## Cu2PbS2Te [Imm2]
WC results
unit cell volume: 279.9 Å³
number of atoms in the cell: 12

## PbN3I [P21/m, monoclinic]
PET-OMAD-S (machine-learned potential) results
unit cell volume: 198.1 Å³
number of atoms in the cell: 10

## KAsO2 [R-3m, rhombohedral]
DFT-PBE results
unit cell volume (hexagonal axes, 12 atoms): 176.6 Å³

## NiAgBi2 [P-3m1, trigonal]
DFT-r2SCAN results
unit cell volume: 90.28 Å³
number of formula units Z: 1

## Tl3AsS4 fangite
r²SCAN+D3 results
remark: D3 may have made this false
unit cell volume: 926.1 Å³
number of formula units Z: 4
volume per atom: 28.94 Å³

## NaBaAgGeSe4 [I-4]
DFT-r2SCAN results
unit cell volume: 444.4 Å³
number of formula units Z: 2

## Hf2Ta2WC5 [Imm2, orthorhombic]
DFT-PBEsol results
unit cell volume: 225.1 Å³
number of atoms in the cell: 20

## CsKCa2As2 [Pmmm, orthorhombic]
DFT (LDA) results
unit cell volume: 214.7 Å³
number of atoms in the cell: 6

## Zr6O2N [P-31m, trigonal]
DFT-PBEsol results
unit cell volume: 142.4 Å³
number of atoms in the cell: 9
volume per atom: 15.82 Å³

## PbHgSi2P4 [I-4, tetragonal]
DFT-PBEsol results
unit cell volume (Z = 2): 345.1 Å³

## Pb4Bi2O [I4/mmm, tetragonal]
DFT-r2SCAN results
unit cell volume (14 atoms): 412.3 Å³

## V2Mo2O11 [R-3m]
SevenNet-l3i5+D3(BJ) (machine-learned potential) results
unit cell volume (hexagonal axes, 45 atoms): 649.9 Å³

## Ti15VO24 [P1, triclinic]
DFT-r2SCAN results
unit cell volume: 412.0 Å³
number of atoms in the cell: 40

## Er2CuAu [Fm-3m, cubic]
PET-OMat-S (machine-learned potential) results
unit cell volume: 343.8 Å³
number of atoms in the cell: 16
volume per atom: 21.49 Å³

## MnCoB [Pbam, orthorhombic]
DFT-r2SCAN results
unit cell volume (Z = 12): 334.4 Å³

## Ba4LaNi3O12 [R-3m, rhombohedral]
DFT-r2SCAN results
unit cell volume (hexagonal axes, Z = 3): 841.2 Å³

## B2 ScAl [Pm-3m]
DFT (LDA) results
unit cell volume (2 atoms): 36.17 Å³
volume per atom: 18.09 Å³

## K3Na3PuI8 [R-3m, rhombohedral]
r²SCAN+U results
unit cell volume (hexagonal axes, 45 atoms): 1863 Å³

## Ag2MnPdF6 [P4/mmm, tetragonal]
r²SCAN+U results
unit cell volume (10 atoms): 144.7 Å³

## GeS2 [Pnnm, orthorhombic]
vdW-DF-C09 results
unit cell volume: 127.1 Å³
number of formula units Z: 2

## Ta10VCr [C2/m, monoclinic]
DFT-PBEsol results
unit cell volume: 402.4 Å³
number of atoms in the cell: 24

## CoNiZn2 [I4/mmm, tetragonal]
SOGGA results
unit cell volume: 90.14 Å³
number of atoms in the cell: 8

## Al4N3P [Pmm2]
PBEsol+D3(BJ) results
unit cell volume: 96.76 Å³
number of formula units Z: 1
volume per atom: 12.09 Å³

## Li2CdZnP2 [R3m, rhombohedral]
DFT-PBEsol results
unit cell volume (hexagonal axes): 302.7 Å³
number of atoms in the cell: 18
volume per atom: 16.82 Å³